DFT results

compound & space group & case & method & remark & result \\
\hline
Sn3Ge & Pmn21 & temperature: 300, bands: hse06 & Boltzmann transport at a constant relaxation time (r2SCAN's bands fitted to HSE06's, with spin-orbit coupling) & - & Seebeck coefficient α (no doping, 300 K) -29 μV K⁻¹ \\
rhombohedral LaCsSeS & R3m & - & r2SCAN+rVV10 & - & in-plane (ab) hole effective mass 1.0 mₑ; hole effective mass along c 4.5 mₑ \\
orthorhombic bismuth cobalt oxide (Bi$_3$CoO$_7$) & Ama2 & - & r2SCAN+U & - & mean Bader charge on bismuth atoms 2.15 e; mean Bader charge on cobalt atoms 1.55 e; mean Bader charge on oxygen atoms -1.14 e \\
monoclinic zinc indium gallium oxide (Zn$_3$InGaO$_6$) & Cm & - & r2SCAN & - & single-crystal elastic constant C46 4.5 GPa \\
tetragonal YInAs$_2$O$_8$ & I-4m2 & - & r2SCAN & - & effective mass of electrons 0.38 mₑ \\
hexagonal ruthenium (10-11)/tetragonal zinc tin antimonide (101) interface & - & - & r2SCAN+rVV10 with HSE06 band edges & this method failed a lab check: a barrier's change between two metals on one substrate & φ$_{Bn}$ 0.45 eV; φ$_{Bp}$ -0.09 eV \\
CeAgAl3 & I4mm & - & r2SCAN & - & net spin moment 0.00 μB/atom \\
triclinic Ti$_3$MgLa$_2$Sr$_2$O$_{12}$ & P1 & p-type conduction & r2SCAN+SOC & - & thermopower at 600 K for a doping level of 1e+18 cm⁻³ 762 μV K⁻¹; thermopower at 600 K for a doping level of 1e+19 cm⁻³ 564 μV K⁻¹; thermopower at 600 K for a doping level of 1e+20 cm⁻³ 367 μV K⁻¹; thermopower at 600 K for a doping level of 1e+21 cm⁻³ 185 μV K⁻¹ \\
Ni2As3 & R-3c & - & r2SCAN & - & color coordinate L* 82; CIELAB a* -1; CIELAB b* 1; CIE 1976 a,b chroma 1 \\
triclinic Ga$_2$BaSiS$_6$ & P1 & - & r2SCAN & signs depend on the cell's orientation & e31 coefficient -0.08 C/m2; e32 coefficient -0.03 C/m2; e33 coefficient -0.37 C/m2; e34 coefficient -0.24 C/m2; e35 coefficient -0.03 C/m2; e36 coefficient -0.12 C/m2 \\
monoclinic TcRb$_2$I$_2$Br$_4$ & C2/m & - & r2SCAN+rVV10 & - & site-averaged Tc spin moment (incl. induced contributions) 3 Bohr magnetons \\
rhombohedral sodium silver scandium chloride (Na$_2$AgScCl$_6$) & R3 & - & r2SCAN+rVV10 & - & m$_n$* parallel to the (001) plane 2.4 mₑ; electron effective mass along c 2.9 mₑ \\
trigonal yttrium silver manganese chloride (YAgMnCl$_6$) & P-31c & - & r2SCAN+U+rVV10 & - & Mn–Cl nearest-neighbor distance 2.54 Å; Y–Cl nearest-neighbor distance 2.64 Å; Ag–Cl nearest-neighbor distance 2.75 Å \\
orthorhombic gadolinium ruthenium silicide (Gd$_3$Ru$_4$Si$_{12}$) & Cmce & - & r2SCAN & - & net spin moment 0.00 μB/atom \\
orthorhombic Ba-Cu-Ga compound Ba$_2$CuGa$_3$ & Pmm2 & - & r2SCAN & - & single-crystal elastic constant C11 81.4 GPa; single-crystal elastic constant C12 20.5 GPa; single-crystal elastic constant C13 27.1 GPa; single-crystal elastic constant C22 63.9 GPa; single-crystal elastic constant C23 28.3 GPa; single-crystal elastic constant C33 74.6 GPa \\
monoclinic platinum indium bismuth selenide (PtIn$_2$Bi$_2$Se$_2$) & C2/m & - & r2SCAN+rVV10 & - & color coordinate L* 75; CIELAB a* -2; CIELAB b* -3; CIE 1976 a,b chroma 3 \\
orthorhombic Fe-Rh-Cu compound FeRh$_{14}$Cu & Amm2 & - & r2SCAN & - & ΔH$_f$ 0.01 eV per atom \\
orthorhombic aluminum niobium oxide (AlNbO$_4$) & Cmmm & lattice fixed to that of TiNbO$_4$ & mBEEF & - & calculated lowest direct band-gap energy E$_{dir}$ 1.908 eV \\
orthorhombic Y-La-Cu compound YLaCu & Cmcm & - & HSE12 & without LO-TO splitting & highest-frequency Γ mode without LO–TO splitting 138 1/cm \\
Hf7Pt3 & P63mc & - & r2SCAN & - & ρλ along the worst axis 31.0 ×10⁻¹⁶ Ω m² \\
cubic francium cerium silver iodide (Fr$_2$CeAgI$_6$) & Fm-3m & - & r2SCAN+U & - & Ag 4d orbital occupancy per atom 10; occupied Ag 4d band centre relative to the VBM -2.79 eV; Ce 5d orbital occupancy per atom 1.8; Ce 4f orbital occupancy per atom 1.2; occupied Ce 4f band centre relative to the VBM -0.05 eV; I 5p orbital occupancy per atom 5.5 \\
orthorhombic tantalum rhodium sulfide (TaRhS$_4$) & Pmn2$_1$ & - & r2SCAN+rVV10 & - & SOC-corrected cohesive energy 5.23 eV per atom \\
orthorhombic Ag-In compound Ag$_4$In & Fdd2 & - & r2SCAN & - & ΔH$_f$ -0.03 eV per atom \\
triclinic CaMo$_2$O$_{11}$Se$_2$ & P-1 & - & r2SCAN+rVV10 & - & single-crystal elastic constant C11 148 GPa; single-crystal elastic constant C12 21.3 GPa; single-crystal elastic constant C13 48.8 GPa; single-crystal elastic constant C22 45.5 GPa; single-crystal elastic constant C23 24.9 GPa; single-crystal elastic constant C33 89.5 GPa \\
PbNiF6 & R-3 & - & r2SCAN+U & - & ΔH$_f$ -2.19 eV per atom \\
Zr2Ru3Si4 & C2/c & - & r2SCAN & - & unscreened plasma frequency 1.22 eV; root mean square (RMS) electron velocity on the Fermi surface 1.68 ×10⁵ m/s; ρ·λ 58.2 ×10⁻¹⁶ Ω m²; minimum plasma frequency 1.02 eV; largest principal plasma frequency 1.53 eV; ρ × λ (best axis) 39.9 ×10⁻¹⁶ Ω m² \\
rhombohedral ordered Mg$_{0.2}$Cd$_{0.8}$S & R3m & - & r2SCAN+rVV10 & - & calculated minimum vertical gap between the valence and conduction bands 1.77 eV \\
orthorhombic Ni-Co-Cu-Al compound Ni$_2$CoCu$_5$Al$_8$ & Amm2 & - & BEEF-vdW & - & density of states within about 0.4 eV of the Fermi energy 0.247 states/eV per atom \\
orthorhombic MnZn$_2$PN$_4$ & Amm2 & - & r2SCAN-L & - & net spin moment 0.00 μB/atom \\
trigonal cesium potassium bromide (Cs$_2$KBr$_3$) & P-3m1 & - & r2SCAN+rVV10 & - & calculated bandgap 4.84 eV \\
CaCo2Si2N & I4/mmm & - & r2SCAN & - & real part of the relative permittivity at 633 nm 5.3; imaginary part of the relative permittivity at 633 nm 12 \\
monoclinic SbO$_2$F & Cc & C dopant on an O site (CO), 4a position with (x, y, z) = (0.24, 0.38, 0.26) & r2SCAN with HSE06 band edges & further charges may be stable & (4+/2+) transition level above the valence band 2.12 eV; (4+/2+) transition level below the conduction band 1.11 eV; (2+/0) transition level above the valence band 2.40 eV; (2+/0) transition level below the conduction band 0.84 eV; acceptor ionization energy (0/-) 2.80 eV; (0/-) acceptor level below the conduction band 0.43 eV \\